Calculated properties

| Formula | Space group | Case | Method | Relative coherence contribution to the lattice thermal conductivity at 300 K (BTE, r2SCAN, one element's mass changed) [%] | r2SCAN BTE 4ph share of heat-carrying phonon scattering at T = 300 K with mass substitution on one element [%] | Λ50 at 300 K (phonon BTE, r2SCAN, mass of one element changed) [nm] | r2SCAN phonon thermal conductivity in the a direction at 300 K from Boltzmann transport theory with one element's mass artificially altered [W/m·K] | κL along b at 300 K (r2SCAN, phonon BTE, modified mass for one element) [W/m·K] | c-axis lattice thermal conductivity at 300 K from the Boltzmann transport equation in r2SCAN with the atomic mass of one element altered [W/m·K] |
|---|---|---|---|---|---|---|---|---|---|
| tetragonal Be4Te3Se | No. 115 | temperature: 300, mass of: Se, mass: 127.6 | Boltzmann equation in r²SCAN+rVV10, with Se's mass set to 127.6 | 0.00 | 6.0 | 123.2 | 50.92 | 50.92 | 40.71 |
| tetragonal CuHg2GaS4 | No. 82 | temperature: 300, mass of: Ga, mass: 291.0 | Boltzmann equation in r²SCAN, with Ga's mass set to 291 | 10.85 | 33.8 | 37.8 | 1.08 | 1.08 | 1.08 |
| rhombohedral CdInSbTe | No. 160 | temperature: 300, mass of: Cd, mass: 300.0 | Boltzmann equation in r²SCAN, with Cd's mass set to 300 | 0.73 | 22.3 | 117.3 | 4.91 | 4.91 | 3.60 |
| orthorhombic TlIn3S3 | No. 58 | temperature: 300, mass of: Tl, mass: 114.8 | Boltzmann equation in r²SCAN+rVV10, with Tl's mass set to 114.8 | 10.00 | 11.0 | 34.6 | 0.79 | 1.19 | 2.27 |